Compound	Theory	Remark	Calculated Tauc gap [eV]	Refractive index at 633 nm
non-crystalline Si0.65Al0.22Y0.13O0.765N0.706	r2SCAN with HSE06's shift	a learned potential made the glass	4.806	1.866
non-crystalline 40.2Al2O3–23.8Y2O3–36.1HfO2 (mol%)	r2SCAN with HSE06's shift	a learned potential made the glass	5.842	1.865